Q: What does Boltzmann equation in r2SCAN give for Pb3S2Se (space group I4/mmm) (temperature: 300)?
A: The ⟨Γ/ω⟩ (phonon BTE, r2SCAN, 300 K) is 29.99 %.

Task: estimate the DFT (r2SCAN) result for Al3Mg3PtSn2 (space group P-62m) (remark: metallic, and in good metals electrons carry most of the heat).
Answer: K/G 1.98, longitudinal elastic wave velocity (vl) 4.71 km s⁻¹, speed of sound (transverse waves) 2.59 km s⁻¹, vm 2.88 km s⁻¹, ΘD 317 K and glass limit of κ_lat 0.75 W m⁻¹ K⁻¹

Q: What does DFT (r2SCAN) give for an AgCd2Li6(02-21) slab (space group R-3m)?
A: The vacuum work function is 3.04 eV.

Q: What does DFT (r2SCAN) give for As2Ga2Sr (space group P2/m)?
A: The 4s orbital population per Ga atom (occupied states) is 1.1, the band center ε_4s − E_VBM of occupied Ga states is -6.91 eV, the 4p orbital population per Ga atom (occupied states) is 1.9, the 4s orbital population per As atom (occupied states) is 1.5, the band center ε_4s − E_VBM of occupied As states is -11.11 eV and the 4p orbital population per As atom (occupied states) is 4.1.

Task: estimate the B3LYP result for Al16Cu15KS8Se24 (space group P1).
Answer: net magnetic moment μ 0.00 μB/atom

Q: What does DFT (r2SCAN) give for Fe4HfRh (space group F-43m)?
A: The formation energy from the elements is -0.22 eV atom⁻¹.

Task: estimate the DFT (LDA) result for LiSe8 (space group C2/m).
Answer: formation energy from the elements -0.06 eV atom⁻¹

Task: estimate the r2SCAN+rVV10 result for In2Na2S3Se (space group C2).
Answer: average electron effective mass 0.29 m₀

Task: estimate the r2SCAN+U result for NiO13Te6 (space group R-3).
Answer: K/G 1.44, longitudinal elastic wave velocity (vl) 4.02 km s⁻¹, speed of sound (transverse waves) 2.41 km s⁻¹, vm 2.67 km s⁻¹, ΘD 328 K and glass limit of κ_lat 0.84 W m⁻¹ K⁻¹

Q: What does r2SCAN+U and HSE06 give for Mg3Ni3O8Pd (space group R-3m)?
A: The frequency ω of the strongest infrared-active mode is 415 1/cm, the maximum IR mode intensity is 2872 km/mol, the summed IR intensity ΣI_IR is 7613 km/mol and the ωLO,max is 669 1/cm.

Q: What does DFT (r2SCAN) give for GePtSb (space group P21/c)?
A: The reflectance at 450 nm is 57 %, the reflectance at 550 nm is 54 %, the reflectance at 633 nm is 50 % and the reflectance at 650 nm is 50 %.

Q: What does PET-OMat-S (machine-learned potential) give for InGa2Al3P6 (space group P3m1)?
A: The minimum optical phonon frequency ω_min at the Γ point (imaginary modes negative) is 42.88 1/cm.